DFT results

formula, symmetry, theory, remark, net magnetic moment [μB/formula unit]
lithium aluminum telluride, P-4m2, r²SCAN+rVV10, -, 0.00
Re4Au3PdN8, P63/mmc, r2SCAN, -, 0.00
BaSrOsRhO6, R3, HSE06, another spin order may be lower, 3.0
HfInScS5, R-3m, r²SCAN+rVV10, -, 0.00
Pt2FeMg, Pmmm, LDA, another spin order may be lower, 3.44
Ir3CaBa4O12, C2/m, r2SCAN, -, 0.00
Cu3Sn, Pmmn, optB88-vdW, -, 0.00
InMgBr3, Pnma, HSE06, -, 0.00